{"formula": "NiCo2Fe", "sg": "Fm-3m", "xc": "r2SCAN", "total spin moment [μB per formula unit]": 7.13}
{"formula": "Fe2NiO4", "sg": "Imma", "xc": "r2SCAN", "net moment per formula unit [μB]": 2.00}
{"formula": "WNi7", "sg": "Fm-3m", "xc": "PBEsol+SOC", "remark": "another spin order may be lower", "net magnetic moment [μB/formula unit]": 0.54}
{"formula": "Mn2BiAs", "sg": "Pnma", "xc": "r2SCAN", "net moment per formula unit [μB]": 7.8}
{"formula": "Ba3Ti3O6(BO3)2", "sg": "P-62m", "xc": "r²SCAN+rVV10", "total spin moment [μB/formula unit]": 0.00}
{"formula": "Si2P3H", "sg": "Cmc21", "xc": "r2SCAN", "net moment [μB per formula unit]": 0.00}
{"formula": "hexagonal Gd2O3", "sg": "P-3m1", "xc": "WC+U", "remark": "other calculations of this phase find no net moment", "magnetic moment per formula unit [μB]": 14.0}
{"formula": "Ra2LuNpO6", "sg": "Fm-3m", "xc": "r2SCAN", "magnetic moment [μB per formula unit]": 0.00}
{"formula": "MoYO4", "sg": "I41/amd", "xc": "PBEsol", "remark": "another spin order may be lower", "total spin moment [μB/formula unit]": 0.93}
{"formula": "cattierite (CoS2)", "xc": "r²SCANh", "magnetic moment [μB per formula unit]": 1.00}
{"formula": "Sr2CrUO6", "sg": "P21/c", "xc": "r2SCAN", "magnetic moment [μB per formula unit]": 0.00}
{"formula": "FeMo3Ta2", "sg": "R-3m", "xc": "r2SCAN", "remark": "another spin order may be lower", "total spin moment [μB/formula unit]": 3.29}
{"formula": "LiCaCo(OH)6", "sg": "P-31c", "xc": "r²SCAN+rVV10", "total spin moment [μB/formula unit]": 0.00}
{"formula": "V2NbFeO8", "sg": "Cm", "xc": "r²SCAN+U", "net moment [μB per formula unit]": 0.00}
{"formula": "ZrPdIn", "sg": "P-62c", "xc": "PBE", "magnetic moment per formula unit [μB]": 0.00}
{"formula": "TaRaSe3", "sg": "P63/mmc", "xc": "r²SCAN+rVV10", "total magnetic moment [μB/formula unit]": 0.00}
{"formula": "GeW2O7", "sg": "Pnma", "xc": "r²SCAN+U+rVV10", "magnetic moment [μB/formula unit]": 0.00}
{"formula": "VHfO4", "sg": "Pc", "xc": "HSEsol", "remark": "another spin order may be lower", "magnetic moment per formula unit [μB]": 1.00}
{"formula": "Mn2GeRuO6", "sg": "R3", "xc": "PBE+U", "total spin moment [μB per formula unit]": 8.0}
{"formula": "Ca3SrLi6P2N8", "sg": "P-3m1", "xc": "r2SCAN", "net moment [μB per formula unit]": 0.00}
{"formula": "Ni9CoFeMn", "sg": "P4mm", "xc": "SCAN", "remark": "another spin order may be lower", "magnetic moment [μB/formula unit]": 15.22}
{"formula": "VAlKCl6", "sg": "P-31c", "xc": "r²SCAN+U+rVV10", "magnetic moment [μB per formula unit]": 0.00}
{"formula": "Pt4CoFe", "sg": "P21/m", "xc": "PBEsol", "remark": "another spin order may be lower", "magnetic moment [μB per formula unit]": 5.90}
{"formula": "antiperovskite AlLa3C", "xc": "r²SCAN+rVV10", "magnetic moment [μB/formula unit]": 0.00}